Computed values

We ran GGA-PBE on tetragonal BaRu<sub>2</sub>P<sub>2</sub> (I4/mmm) and found that its volume of the unit cell (10 atoms) is 200.7 Å³.
We ran MACE-MPA-0+D3(BJ) (machine-learned potential) on rhombohedral BaHgO<sub>2</sub> (R-3m) and found that its volume of the conventional unit cell (hexagonal axes) is 290.2 Å³, its number of atoms in the cell is 12 and its volume per atom is 24.18 Å³.
When cubic neptunium arsenide (Pm-3m) is calculated with GGA-PBE, the unit cell volume (2 atoms) is 43.02 Å³ and the volume per atom is 21.51 Å³.
We ran GGA-PBE on rhombohedral CsBiFeI<sub>7</sub> (R3m) and found that its unit cell volume (hexagonal axes, Z = 3) is 1499 Å³.
When InGa5P3Sb3 (P3m1) is calculated with r²SCAN, the volume of the conventional unit cell (12 atoms) is 304.2 Å³.
We ran GGA-PBE on tetragonal InGa<sub>2</sub>ScN<sub>4</sub> (P-42m) and found that its unit cell volume is 107.6 Å³, its number of formula units Z is 1 and its volume per atom is 13.45 Å³.
We ran r²SCAN+rVV10 on Rb2AgVS4 (Fddd) and found that its unit cell volume is 1756 Å³ and its number of formula units Z is 8.
When hexagonal CoNiPt<sub>2</sub> (P-6m2) is calculated with r²SCAN+rVV10, the conventional cell volume (8 atoms) is 105.7 Å³.
When hexagonal InAlTe<sub>3</sub> (P6<sub>3</sub>/mmc) is calculated with PET-OMat-S (machine-learned potential), the unit cell volume (10 atoms) is 324.8 Å³.
When rhombohedral GeSi<sub>7</sub> (R3) is calculated with GFN1-xTB (tight binding), the conventional cell volume (hexagonal axes) is 491.5 Å³, the number of formula units Z is 3 and the volume per atom is 20.48 Å³.
We ran PET-OMat-S (machine-learned potential) on Pt3NiGe2Si2 (Pm) and found that its unit cell volume (16 atoms) is 245.5 Å³.
We ran vdW-DF3-opt2 on TbPO4 (I41/amd) and found that its volume of the conventional unit cell (24 atoms) is 290.6 Å³ and its volume per atom is 12.11 Å³.
We ran HSE12s on hexagonal TaNiAs (P6<sub>3</sub>/mmc) and found that its unit cell volume is 85.03 Å³ and its number of atoms in the cell is 6.
We ran PET-OMAD-S+D3(BJ) (machine-learned potential) on rhombohedral indium monoselenide (R3m) and found that its unit cell volume (hexagonal axes) is 327.7 Å³ and its number of atoms in the cell is 12.
We ran GGA-PBEsol on rutile vanadium dioxide and found that its volume of the unit cell is 57.84 Å³ and its number of formula units Z is 2.
When 2H-germanium is calculated with Tersoff (force field), the unit cell volume is 90.50 Å³, the number of atoms in the cell is 4 and the volume per atom is 22.63 Å³.
We ran GGA-PBEsol on tetragonal SmPtGe (I4<sub>1</sub>md) and found that its volume of the unit cell (12 atoms) is 253.2 Å³.
We ran HSE on trigonal BaZnOTe (P3m1) and found that its volume of the unit cell (4 atoms) is 103.3 Å³.
When monoclinic LaSb<sub>3</sub>F<sub>12</sub> (Cm) is calculated with r²SCAN+D3, the cell volume (Z = 2) is 497.6 Å³.
When HfCo2Si2 (I4/mmm) is calculated with revPBE, the volume of the conventional unit cell (10 atoms) is 136.5 Å³.
We ran r²SCAN+D3(BJ) on monoclinic InSeS (Cm) and found that its cell volume is 293.1 Å³, its number of formula units Z is 4 and its volume per atom is 24.42 Å³.
We ran HSE on SnTiGe2Te2 (P4mm) and found that its volume of the conventional unit cell (6 atoms) is 133.3 Å³.
We ran GGA-PBE on defect chalcopyrite cadmium thiogallate and found that its unit-cell volume (Z = 2) is 330.3 Å³ and its volume per atom is 23.59 Å³.
When orthorhombic CaPdO<sub>3</sub> (Pnma) is calculated with r²SCAN, the unit cell volume (Z = 4) is 228.6 Å³.